DFT results

CsLiPt8Cd2In13 [P4/nmm]; DFT (r2SCAN); volume of the conventional unit cell 1110 Å³; number of atoms in the cell 50
Ca2GeBr6 [P-31m, No. 162]; r2SCAN+rVV10; unit cell volume (Z = 1) 280.4 Å³
UGe2 [Cmmm]; DFT (r2SCAN); unit cell volume (12 atoms) 254.8 Å³
Ni2CuIn [P4/mmm, No. 123]; OFR2; volume of the unit cell 51.10 Å³; number of atoms in the cell 4
Ta5Mn [Cmmm, No. 65]; DFT (r2SCAN); unit cell volume (Z = 2) 201.9 Å³
Mg3PdPt2Ga3 [P-62m, No. 189]; DFT (r2SCAN); cell volume V 147.1 Å³; number of atoms in the cell 9; volume per atom 16.34 Å³
Cs2PdF3Cl [Amm2, No. 38]; DFT (PBEsol); unit cell volume (Z = 2) 358.7 Å³
SnSiO4 [P21, No. 4]; DFT (PBEsol); volume of the conventional unit cell 176.3 Å³; number of formula units Z 2
Be2PbSnP4 [I-4, No. 82]; DFT (r2SCAN); cell volume (16 atoms) 326.2 Å³
Cs3Ag(SeO4)2 [P-3m1]; DFT (r2SCAN); unit-cell volume (14 atoms) 275.1 Å³; volume per atom 19.65 Å³
Ag2GeSeS2 [Cmc21, No. 36]; r2SCAN+rVV10; unit cell volume (Z = 4) 554.4 Å³
NiCu6Zn5 [Immm, No. 71]; DFT (r2SCAN); volume of the conventional unit cell 291.8 Å³; number of atoms in the cell 24
Rb2In4O7 [P-31m]; r2SCAN+rVV10; conventional cell volume 201.0 Å³; number of formula units Z 1
Zr2Zn3 [P4/mbm, No. 127]; MACE-MPA-0 (machine-learned potential); cell volume V 181.6 Å³; number of atoms in the cell 10
Ti2Nb3Cu2 [C2/m]; DFT (r2SCAN); unit cell volume (14 atoms) 223.2 Å³
Sr4Pd3PtAs4 [C2, No. 5]; DFT (PBEsol); volume of the unit cell 544.8 Å³; number of formula units Z 2
ScNi2Zn [Fm-3m, No. 225]; DFT (r2SCAN); cell volume V 213.8 Å³; number of formula units Z 4
MgZrIr2Sb2 [I-42d]; DFT (r2SCAN); unit cell volume (24 atoms) 499.4 Å³; volume per atom 20.81 Å³
LuScZr2O7 [Imma, No. 74]; MACE-MPA-0 (machine-learned potential); cell volume V 560.5 Å³; number of atoms in the cell 44; volume per atom 12.74 Å³
Ge2Sc2Te5 [P-3m1, No. 164]; rev-vdW-DF2; cell volume V (9 atoms) 256.8 Å³
B2PN [Amm2, No. 38]; GFN1-xTB (tight binding); volume of the unit cell 94.25 Å³; number of atoms in the cell 8
TlInCl2 [Fm-3m, No. 225]; r2SCAN+rVV10; cell volume V 433.3 Å³; number of atoms in the cell 16
Li2GeTe3 [Imm2, No. 44]; DFT-LDA; cell volume V 339.2 Å³; number of atoms in the cell 12
HfCoPt6 [Fm-3m, No. 225]; DFT (r2SCAN); unit cell volume 491.8 Å³; number of atoms in the cell 32